Calculated properties

When the MoIr₃/6H-SiC (0001̄) interface is calculated with r2SCAN with HSE06 band edges (remark: this method failed its lab check), the electron barrier is 2.23 eV and the hole barrier is 0.68 eV.